Task: estimate the r2SCAN+rVV10 result for Ta4Ti4SrBa3Na4O24 in No. 160.
Answer: unit cell volume (hexagonal axes) 1482 Å³, number of formula units Z 3 and volume per atom 12.35 Å³

Q: What does SOGGA give for PbGe5 in P-4m2?
A: The unit cell volume is 303.1 Å³, the number of atoms in the cell is 12 and the volume per atom is 25.26 Å³.

Q: What does GGA-PBEsol give for Nb3C2 in No. 12?
A: The unit cell volume (Z = 2) is 127.0 Å³ and the volume per atom is 12.70 Å³.

Q: What does r2SCAN meta-GGA give for CuZrSiP in No. 129?
A: The unit cell volume is 121.8 Å³ and the number of formula units Z is 2.

Task: estimate the r2SCAN+rVV10 result for Mg3AsP in No. 156.
Answer: unit cell volume 100.8 Å³ and number of formula units Z 1

Task: estimate the SevenNet-l3i5 (machine-learned potential) result for KTeSeO6 in No. 74.
Answer: unit cell volume (36 atoms) 520.1 Å³

Q: What does r2SCAN meta-GGA give for Ta2SrPbO6 in No. 123?
A: The unit cell volume is 132.1 Å³ and the number of atoms in the cell is 10.

Q: What does SevenNet-l3i5 (machine-learned potential) give for FeCsI3 in No. 12?
A: The unit cell volume (20 atoms) is 986.8 Å³.

Task: estimate the GGA-PBE result for Sn3Zr3N8 in No. 166.
Answer: unit cell volume (hexagonal axes, Z = 3) 587.8 Å³

Task: estimate the r2SCAN+rVV10 result for Rb3Br2Cl in No. 71.
Answer: unit cell volume 461.0 Å³ and number of formula units Z 2

Task: estimate the r2SCAN meta-GGA result for Sc4GeSe2 in No. 63.
Answer: unit cell volume 594.4 Å³ and number of atoms in the cell 28

Task: estimate the r2SCAN meta-GGA result for GaAlSb2 in Cm.
Answer: unit cell volume 187.5 Å³, number of atoms in the cell 8 and volume per atom 23.44 Å³